First-principles data

With DFT-r2SCAN, we obtain for TlCuHfS3 (Cmcm) a highest longitudinal-optic (LO) polar mode frequency of 323 cm⁻¹.
Calculations on the Ni_Sn defect in CdCu2SSe3Sn (Cm) with r2SCAN with HSE06 band edges yield a N_unpaired (q = 0) of 0.00 and a N_unpaired (q = -1) of 3.
Calculations on Cl5LiTl2V (Cmc2_1) with r2SCAN+U+rVV10 yield an effective density of states at the valence band edge at 300 K of 1.5e+20 cm⁻³, a ΔE to next VB (same spin) of 0.00 eV and an absolute VBM↑–VBM↓ separation of 1.05 eV.
With DFT-PBEsol, we obtain for anti-CdI2-type CTa2 a density of states within about 0.2 eV of the Fermi energy of 0.241 states/eV per atom, an isotropically averaged Drude plasma energy of 3.589 eV, a basal-plane Drude plasma energy ħω_p of 3.457 eV, a c-axis Drude plasma frequency of 3.839 eV, a mean ρ_0 × λ over crystal directions of 22.69 10⁻¹⁶ Ω m² and a basal-plane ρλ of 24.40 10⁻¹⁶ Ω m².
Calculations on Cr3InSe3 (P6_3/m) with DFT-r2SCAN yield a ΔE_hull of 90 meV per atom, an atomization energy per atom of 3.45 eV per atom and a theoretical density of 5.41 g/cm^3.
Calculations on CoMgSi (P4/nmm) with DFT-r2SCAN yield a mean Bader atomic volume of magnesium of 6.1 Å^3, a mean Bader atomic volume of cobalt of 14.2 Å^3 and a mean Bader atomic volume of silicon of 23.0 Å^3.
With MACE-MPA-0 (machine-learned potential), we obtain for Cd4HfSc3 (P4/mmm) an average volume per atom of 22.0 Å3/atom.
Calculations on rock-salt LuN with DFT-r2SCAN yield a mean vibrational wavenumber of the Lu sublattice of 139 cm⁻¹ and a mean vibrational wavenumber of the N sublattice of 445 cm⁻¹.
Calculations on NH4Eu(SO4)2 (P21/c) with r2SCAN+rVV10 yield a ΔE_hull of 0.0 meV per atom, an atomization energy per atom of 4.45 eV per atom and a theoretical density of 3.66 g/cm^3.
With DFT-r2SCAN, we obtain for Sr6Ga2Bi (Immm) a DOS at the Fermi level (SOC included) of 0.49 per eV per atom.
With MACE-MPA-0 (machine-learned potential), we obtain for Pb2S3SeSn2 (R-3m) an average volume per atom of 26.8 Å3/atom.
Calculations on Fm-3m TiN(100) on P-3m1 Sb2Te(0001) with r2SCAN+rVV10 yield a work per unit area to separate the interface into two free surfaces of 0.63 J m-2, a minimum interfacial distance of 3.02 Å and a junction contact potential of -1.51 eV.
With DFT-r2SCAN, we obtain for C2Sc2V (C2/c) an imaginary part of the dielectric constant due to interband transitions at 0.5 eV of 40, an imaginary part of the dielectric constant due to interband transitions at 0.75 eV of 34, an imaginary part of the dielectric constant due to interband transitions at 1 eV of 23, an imaginary part of the dielectric constant due to interband transitions at 1.25 eV of 16, an imaginary part of the dielectric constant due to interband transitions at 1.5 eV of 11 and an imaginary part of the dielectric constant due to interband transitions at 2 eV of 8.5.
Calculations on Au3Sn (Fm-3m) with DFT-r2SCAN yield a theoretical density of 15.23 g/cm^3, a mean nearest-neighbour distance of 2.929 Å, an a-axis lattice constant of 6.764 Å and an average distance from the Au site to its 8 nearest neighbors of 2.929 Å.
Calculations on CuS2Y (Pnma) with strained cells' stresses (r2SCAN) yield a longitudinal modulus used as AMSET input of 120 GPa.
With DFT-r2SCAN, we obtain for Cu3Mo2O9 (Pnma) a mean Cu on-site force constant of 200 N/m, a mean Mo on-site force constant of 931 N/m and a mean O on-site force constant of 253 N/m.
Calculations on CGe3Nd5 (P6_3/mcm) with DFT-r2SCAN yield an imaginary part of the dielectric constant due to interband transitions at 0.5 eV of 31, an imaginary part of the dielectric constant due to interband transitions at 0.75 eV of 26, an imaginary part of the dielectric constant due to interband transitions at 1 eV of 27, an imaginary part of the dielectric constant due to interband transitions at 1.25 eV of 17, an imaginary part of the dielectric constant due to interband transitions at 1.5 eV of 17 and an imaginary part of the dielectric constant due to interband transitions at 2 eV of 15.
With DFT-r2SCAN, we obtain for a random solid solution of Cu2CdSi0.125Ge0.875S4 (Pmn2_1) an average silicon–sulfur nearest-neighbour (NN) separation of 2.15 Å and an average germanium–sulfur nearest-neighbour (NN) separation of 2.25 Å.
With DFT-PBEsol, we obtain for C3SiTaV (P3m1) an average volume per atom of 11.8 Å3/atom.
Calculations on Sr3SiO5 (I4/mcm) with DFT-r2SCAN yield a theoretical density of 4.83 g/cm^3, an energy relative to the most stable decomposition products of 11 meV per atom and an atomization energy per atom of 5.91 eV per atom.
Calculations on Ca2CoSi (R3m) with r2SCAN+rVV10 yield a theoretical density of 2.71 g/cm^3.
Calculations on Bi2Cu2O2SSe (P4mm) with r2SCAN + spin-orbit coupling (remark: The undoped crystal's own electrons and holes change the coefficient by 10 μV/K or more up to 10¹⁸ per cm³ at 300 K, up to 10¹⁹ at 600 K and up to 10²⁰ at 900 K, and the second set's often at heavier doping and lower temperature too. Those values, of which some even have their sign reversed, hang on the gap, and on giving electrons and holes the same relaxation time. r2SCAN usually makes a gap too narrow. HSE06 gives these bands a gap of 0.82 eV) yield an intrinsic Seebeck coefficient at 300 K of -249 μV/K, an intrinsic Seebeck coefficient at 600 K of -161 μV/K and an intrinsic Seebeck coefficient at 900 K of -143 μV/K.
With r2SCAN+rVV10, we obtain for BiInSn2 (I-42d) an unscreened Drude plasma energy of 1.60 eV, a lowest volume plasmon energy E_p of 12.15 eV, a total solar absorptance of an opaque surface of 53 %, a daylight transmittance of a 10 nm film of 26 %, a width of the hyperbolic frequency range of 0.00 eV and an average imaginary part of the interband relative permittivity (800–2500 nm) of 21.
Calculations on a (100) slab of Ca2In (Pnma) (top layer Ca, then Ca) with DFT-r2SCAN yield a work function of 2.44 eV.